crystal  symmetry  method  remark  result
cubic MnCo3  Pm-3m, cubic  PBEsol  not the ground state; doubtful  unit cell volume 39.76 Å³; number of atoms in the cell 4; volume per atom 9.941 Å³
tetragonal AgCuZnSiSe4  I-4, tetragonal  PET-OMAD-S (machine-learned potential)  -  volume of the unit cell (16 atoms) 353.7 Å³
tetragonal LaTa2Si2  I4/mmm, tetragonal  r2SCAN  -  conventional cell volume (Z = 2) 199.7 Å³; volume per atom 19.97 Å³
tetragonal Sm3Si6N11  P4bm, tetragonal  r2SCAN  -  cell volume V 486.0 Å³; number of formula units Z 2